{"formula": "ClLiNNb", "sg": "P-6m2", "xc": "PET-OMat-S (machine-learned potential)", "unit cell volume [Å³]": 108.5, "number of formula units Z": 2}
{"formula": "half-Heusler RuSbZr", "xc": "LDA", "unit cell volume (12 atoms) [Å³]": 240.2}